triclinic UV$_3$O$_{10}$ (P$\bar{1}$) was studied in r2SCAN+U, where its bulk modulus equals 114 GPa.
hexagonal Zr$_2$Br$_3$Cl$_3$ (P$\bar{6}$2m) was studied in r2SCAN+rVV10, where its nearest neighbours (Zr–Cl) equals 2.53 Å and its nearest neighbours (Zr–Br) equals 2.71 Å.
tetragonal YAu$_2$GaAl (P4/nmm) was studied in r2SCAN, where its field gradient Vzz (Al) equals -0.30 ×10²¹ V/m², its field gradient's asymmetry (Al) equals 0.00, its quadrupole coupling size (Al) equals 1.07 MHz and its highest NQR line (Al) equals 0.322 MHz.
Within r2SCAN+rVV10 with HSE06 band edges, P63mc ZnO(10-10) on C2/m As2Te3(100) is found to have a valence offset (film less substrate) of -1.51 eV and a conduction offset (film less substrate) of 0.351 eV.